DFT results

β-uranium trioxide | MS2 | cell volume V 608.8 Å³ | number of atoms in the cell 40 | volume per atom 15.22 Å³
BaMg2Cu2Sn2 [R-3m, No. 166] | r2SCAN | unit cell volume (hexagonal axes, 21 atoms) 497.9 Å³
Tm2CdS4 thiospinel | rVV10 | conventional cell volume 1408 Å³ | number of formula units Z 8
KGeBrF2 [Pnma, No. 62] | r2SCAN+rVV10 | cell volume 486.2 Å³ | number of atoms in the cell 20
orthorhombic lutetium fluoride | r2SCAN | cell volume V (Z = 4) 185.6 Å³
δ-erbium(III) sulfide | rev-vdW-DF2 | volume of the unit cell (Z = 6) 684.6 Å³
CaGa6 [P4/mmm, No. 123] | r2SCAN+SOC | cell volume V 138.8 Å³ | number of atoms in the cell 7
Cu3PdTaTe4 [P-43m] | r2SCAN+rVV10 | cell volume V 218.9 Å³ | number of formula units Z 1
AlGaS3 [R3c, No. 161] | PBE | unit cell volume (hexagonal axes, 30 atoms) 542.8 Å³
C2H7N3S [P2_1/c, No. 14] | r2SCAN+rVV10 | unit cell volume (52 atoms) 464.4 Å³
Mn3Cu5 [Cmmm, No. 65] | r2SCAN | unit cell volume (16 atoms) 201.4 Å³ | volume per atom 12.59 Å³
LiHg2GaTe4 [I-42m, No. 121] | PBEsol | cell volume (16 atoms) 510.8 Å³ | volume per atom 31.93 Å³